DFT results

CuGaGeS4 in I-4 by r2SCAN meta-GGA → incompressibility K 52.4 GPa
Pt2Ga2O7 in Fd-3m by r2SCAN meta-GGA → incompressibility K 225 GPa
BiSc3S6 in P21/m by r2SCAN meta-GGA → incompressibility K 73.3 GPa
Sc2ZnAl2 in C2/m by r2SCAN meta-GGA → incompressibility K 76.4 GPa
La4O in Pm-3m by r2SCAN+rVV10 → incompressibility K 47.5 GPa